Compound & Symmetry & Case & Method & Remark & Result \\
\hline
SiC & - & B migration by the interstitial mechanism, 3C, charge +1 & RPA+ on r2SCAN's orbitals & The lowest form's or the saddle's largest moves, in the smaller cell and then in HSE06, add up to over 0.8 Å, so HSE06's value is less sure; this method missed its lab check & migration barrier (in all three dimensions) 1.01 eV \\
ordered ferroelectric HfZrO$_{4}$ & - & palladium interstitial migration, +2 charge state & HSE06 & - & migration barrier (along [1 0 0]) 2.19 eV \\
zircon-type HfSiO$_{4}$ & - & phosphorus interstitial migration, +5 charge state & HSE06 & r2SCAN's barrier changed by -0.31 eV from the smaller supercell to the larger, so it may not be converged in the cell's size; In r2SCAN a form with the displaced host atom further from the guest, or the host further rearranged, lies up to 0.6 eV below the lowest compact form; r2SCAN's value in the smaller cell, where this and the later corrections are taken, differs from the larger cell's by 0.31 eV; this method missed its lab check & migration barrier (along [0 0 1]) 1.42 eV \\
monoclinic ZrO$_{2}$ & - & zinc interstitial migration, +2 charge state & r2SCAN & this method missed its lab check & migration barrier (within the (1 0 0) plane) 2.11 eV \\
Ruddlesden–Popper Sr$_{3}$Ti$_{2}$O$_{7}$ & I4/mmm, no. 139 & oxygen vacancy migration, ion charge: -2, path: the easiest & r2SCAN on a learned potential's paths & - & migration barrier 0.94 eV \\
TaCoP & Pnma & Co migration by the interstitial mechanism, path: the easiest & r2SCAN on a learned potential's paths & - & migration barrier 1.31 eV \\
Al1 O1 Ti2 & P6$_{3}$/mmc, no. 194 & oxygen interstitial migration, path: the easiest & r2SCAN on a learned potential's paths & - & migration barrier 1.10 eV \\
zinc-blende ZnS & - & antimony interstitial migration, -1 charge state & HSE06 & In r2SCAN a form with the displaced host atom further from the guest, or the host further rearranged, lies up to 0.2 eV below the lowest compact form & migration barrier (in all three dimensions) 0.44 eV \\